huntite-type SmAl3B4O12 | r²SCAN (remark: 4f moments left out) | magnetic moment per atom 0.00 μB/atom
PdSiS (P213) | r²SCAN | ΔE_f -0.52 eV/atom
WBa3O5I2 (Imm2) | r²SCAN | density 5.68 g/cm³ | energy above the lowest-energy combination of other phases 77 meV/atom | cohesive energy E_c 5.45 eV/atom
Rh6CrZrC (F-43m) | GGA-PBE | density 10.26 g/cm³ | energy above the lowest-energy combination of other phases 38 meV/atom | cohesive energy E_c 6.16 eV/atom | DOS(E_F) 0.98 per eV per atom